Simulation summary

Task: estimate the SCAN result for Heusler Ru2MnGa.
Answer: spin moment of Mn 2.86 μB

Task: estimate the RPBE result for CdI2-type MnI2.
Answer: spin moment of Mn 4.49 μB
In the lab, MnI2 (P-3m1) shows an ordered moment of 4.6 μB (hexagonal, for Mn, neutron diffraction).

Task: estimate the vdW-DF2 result for cubic perovskite KMnF3 in Pm-3m.
Answer: spin moment of Mn 4.15 μB
In experiments on it, the ordered moment is 5 μB (perovskite, for Mn).